Computed values

Na2CuH3 (Cmce) by r2SCAN -> energy of formation -0.23 eV per atom
Mo3S2Se2Te2 (P3m1) by r2SCAN+rVV10 -> energy of formation -0.46 eV per atom
MgAl2SnO6 (P-3m1) by SOGGA11 (remark: doubtful: it includes the strain energy of another functional's geometry) -> energy of formation -2.10 eV per atom
BiAlS2 (P2/c) by r2SCAN -> energy of formation -0.88 eV per atom
HfWMo2Te8 (C2) by vdW-DF-cx (remark: doubtful: it includes the strain energy of another functional's geometry) -> energy of formation -0.24 eV per atom
Ta6Zn7 (R-3m) by r2SCAN -> energy of formation -0.15 eV per atom
Nd2Bi (I4/mmm) by r2SCAN+rVV10 -> energy of formation -0.87 eV per atom
RbLiYI5 (C2/c) by r2SCAN+rVV10 -> energy of formation -1.56 eV per atom
Mg5Pt11Ge2 (P4/mmm) by r2SCAN -> energy of formation -0.67 eV per atom
Ba2Cu2Zn3 (C2/m) by r2SCAN -> energy of formation -0.13 eV per atom
BaRh2B2 (I4/mmm) by MS2 (remark: doubtful: it includes the strain energy of another functional's geometry) -> energy of formation -0.36 eV per atom
Cs2Te5 (C2/m) by HSE06 -> energy of formation -0.63 eV per atom
MgAl2Si2 (P42/nmc) by r2SCAN -> energy of formation 0.05 eV per atom
Hf2Pt2CuZn (Ibam) by r2SCAN -> energy of formation -0.81 eV per atom
ZnGe(BO3)2 (R-3) by r2SCAN -> energy of formation -2.16 eV per atom
La1.5Gd0.5O3 (Ia-3), random alloy by r2SCAN -> energy of formation -3.68 eV per atom
Ca2Pd3Al4Si (P-4m2) by r2SCAN -> energy of formation -0.68 eV per atom
Y4IrAg3 (P4/mmm) by r2SCAN -> energy of formation -0.47 eV per atom
Co4AlGe (Pmc2_1) by r2SCAN -> energy of formation -0.09 eV per atom
La3Ti2TaO11 (Pmc21) by r2SCAN -> energy of formation -3.59 eV per atom
PZT 60/40 (Cmm2) by r2SCAN -> energy of formation -2.63 eV per atom
Mg2Ti2Cu2O (I4/mmm) by r2SCAN -> energy of formation -0.68 eV per atom
Mg5TiPd6 (Cmmm) by r2SCAN -> energy of formation -0.69 eV per atom
Pb7SnSe8 (Fm-3m) by LDA (remark: doubtful: it includes the strain energy of another functional's geometry) -> energy of formation -0.49 eV per atom